Calculated properties

Compound & Symmetry & Functional & CIE 1976 lightness & a* & Yellowness (b*) & CIELAB chroma C* \\
\hline
tetragonal PdAl$_{4}$Si & I4$_{1}$/amd, no. 141 & r2SCAN meta-GGA & 83 & -2 & -4 & 4 \\